r2SCAN+rVV10 predicts that hexagonal BaAlSi [P-6m2, No. 187] has a net magnetic moment μ of 0.00 Bohr magnetons per atom. r2SCAN+rVV10 predicts that rhombohedral SnAs2Te4 [R-3m, No. 166] has a net magnetic moment μ of 0.00 Bohr magnetons per atom. PBE gives orthorhombic CeRe2Si [Cmcm, No. 63] a net magnetic moment μ of 0.00 Bohr magnetons per atom. PBEsol predicts that cubic LiSr2RhH6 [Fm-3m, No. 225] has a net magnetic moment μ of 0.00 Bohr magnetons per atom. r2SCAN+U gives CoTiF8 [C2/m] a net magnetic moment μ of 0.00 Bohr magnetons per atom. r2SCAN+rVV10 predicts that trigonal InGaS3 [P-3m1, No. 164] has a net magnetic moment μ of 0.00 Bohr magnetons per atom. r²SCAN gives melilite-type Ca2ZnSi2O7 a net magnetic moment μ of 0.00 Bohr magnetons per atom. r²SCAN predicts that orthorhombic Y2Ru2SnC [Immm, No. 71] has a net magnetic moment μ of 0.00 Bohr magnetons per atom. r2SCAN+U predicts that NiMn3O8 [P4332] (remark: the magnetic order is undecided) has a net magnetic moment μ of 0.75 Bohr magnetons per atom. r²SCAN gives orthorhombic PbPt2O4 [Pnma, No. 62] a net magnetic moment μ of 0.00 Bohr magnetons per atom. r²SCAN predicts that ZrB12 [Fm-3m] has a net magnetic moment μ of 0.00 Bohr magnetons per atom. r²SCAN predicts that cubic Ar2AgVF6 [Fm-3m, No. 225] has a net magnetic moment μ of 0.00 Bohr magnetons per atom. PBE predicts that hexagonal Ag3Rh [P-6m2, No. 187] (at the lattice parameters of Ru3Rh) (remark: doubtful) has a net magnetic moment μ of 0.07 Bohr magnetons per atom. r²SCAN predicts that cubic Fe7Sb [Im-3m, No. 229] has a net magnetic moment μ of 2.33 Bohr magnetons per atom. PBE gives MgHg2 [I4/mmm] a net magnetic moment μ of 0.00 Bohr magnetons per atom. PBEsol gives orthorhombic Y2CoRuGa [Imm2, No. 44] a net magnetic moment μ of 0.00 Bohr magnetons per atom. r2SCAN+rVV10 predicts that monoclinic KSbS2 [P21/c, No. 14] has a net magnetic moment μ of 0.00 Bohr magnetons per atom. r²SCAN gives cubic RbPN2 [Fd-3m, No. 227] a net magnetic moment μ of 0.00 Bohr magnetons per atom. r²SCAN gives tetragonal Hf2Hg [I4/mmm, No. 139] a net magnetic moment μ of 0.00 Bohr magnetons per atom. HSE06 gives monoclinic Zn2As3Br [C2/c, No. 15] a net magnetic moment μ of 0.00 Bohr magnetons per atom. PBE predicts that monoclinic LuZnF5 [P2/c, No. 13] has a net magnetic moment μ of 0.00 Bohr magnetons per atom. r²SCAN gives tetragonal ZnCN2 [I-42d, No. 122] a net magnetic moment μ of 0.00 Bohr magnetons per atom. r²SCAN predicts that tetragonal Sr3Zr2O7 [I4/mmm, No. 139] has a net magnetic moment μ of 0.00 Bohr magnetons per atom. r2SCAN+rVV10 predicts that triclinic K3As7 [P-1, No. 2] has a net magnetic moment μ of 0.00 Bohr magnetons per atom. HSE06 gives Fe3O4 [Imma] a net magnetic moment μ of 0.57 Bohr magnetons per atom. In the lab, Fe3O4 (Fd-3m) shows a saturation moment per atom of 0.6 μB (0 K). r²SCAN predicts that Ag2ZnZr2F14 [C2/m] has a net magnetic moment μ of 0.00 Bohr magnetons per atom. r2SCAN+rVV10 predicts that Li2Mn3Te4 [C2/m] has a net magnetic moment μ of 0.00 Bohr magnetons per atom. r2SCAN+rVV10 gives elpasolite Cs2KBiF6 a net magnetic moment μ of 0.00 Bohr magnetons per atom. r²SCAN predicts that Li3Co2Si2 [R-3m] (remark: the magnetic order is undecided) has a net magnetic moment μ of 0.04 Bohr magnetons per atom. r²SCAN gives Rh2TlIn [Fm-3m] a net magnetic moment μ of 0.00 Bohr magnetons per atom. r2SCAN+rVV10 gives orthorhombic K2AgBi [Cmcm, No. 63] a net magnetic moment μ of 0.00 Bohr magnetons per atom. r²SCAN predicts that monoclinic Sc2Zr3Si4 [P21/c, No. 14] has a net magnetic moment μ of 0.00 Bohr magnetons per atom.